Crystal & Space group & Method & Reflectance at a wavelength of 450 nm [%] & Reflectance at a wavelength of 550 nm [%] & Reflectance at a wavelength of 633 nm [%] & Reflectance at a wavelength of 650 nm [%] \\
\hline
monoclinic Bi2 Hf3 Zr2 & No. 12 & r2SCAN meta-GGA & 49 & 49 & 49 & 50 \\
tetragonal Ga2 Ge2 In1 & No. 139 & r2SCAN meta-GGA & 73 & 73 & 70 & 70 \\
tetragonal Si1 V1 Y1 & No. 129 & r2SCAN meta-GGA & 47 & 47 & 52 & 52 \\
orthorhombic Ca1 Ge6 Rh3 & No. 63 & r2SCAN meta-GGA & 48 & 47 & 50 & 50 \\
orthorhombic Al1 Ta1 Zn1 & No. 38 & r2SCAN meta-GGA & 51 & 52 & 54 & 54 \\
MgMoRh2 & P4/mmm & r2SCAN meta-GGA & 60 & 63 & 62 & 62 \\
Cu2ZnAl & Pmm2 & r2SCAN meta-GGA & 63 & 55 & 42 & 41 \\
hexagonal Ce1 Ru3 Si2 & No. 191 & r2SCAN meta-GGA & 51 & 49 & 55 & 55 \\
cubic Cr1 Fe1 Ga1 Mn1 & No. 216 & r2SCAN meta-GGA & 49 & 48 & 45 & 44 \\
Sb3Te2Se2 & C2/m & r2SCAN+rVV10 & 63 & 61 & 63 & 63 \\
La6NiGa2 & P-62m & r2SCAN meta-GGA & 62 & 63 & 67 & 66 \\
Nd2Ni2Al & Immm & r2SCAN meta-GGA & 54 & 60 & 58 & 58 \\
ScHfPd2 & P4/mmm & r2SCAN meta-GGA & 21 & 47 & 62 & 64 \\
tetragonal Sc1 Sn1 Zr1 & No. 129 & r2SCAN meta-GGA & 47 & 56 & 54 & 54 \\
rhombohedral Ag4 Mg1 Sr1 Zn2 & No. 166 & r2SCAN meta-GGA & 45 & 83 & 84 & 84 \\
Pd3PtIn4 & R-3m & r2SCAN meta-GGA & 43 & 43 & 47 & 54 \\
tetragonal Ga1 In1 Pd2 Sr1 & No. 129 & r2SCAN meta-GGA & 54 & 70 & 74 & 75 \\
tetragonal Cr2 Mo1 V1 & No. 123 & r2SCAN meta-GGA & 59 & 60 & 58 & 58 \\
ε-Ag3Sn & Pmmn & r2SCAN meta-GGA & 69 & 66 & 62 & 61 \\
hexagonal Hf3 Ir1 Sb2 Zr3 & No. 189 & r2SCAN meta-GGA & 49 & 54 & 54 & 55 \\
tetragonal Mn1 O6 Rh2 & No. 136 & r2SCAN+U & 32 & 32 & 35 & 35 \\
tetragonal Al1 Au1 V2 & No. 123 & r2SCAN meta-GGA & 51 & 52 & 47 & 47 \\
rhombohedral Fe1 Ru3 Y2 & No. 166 & r2SCAN meta-GGA & 60 & 65 & 66 & 67 \\
Nb4NiSi & I422 & r2SCAN meta-GGA & 53 & 56 & 52 & 53 \\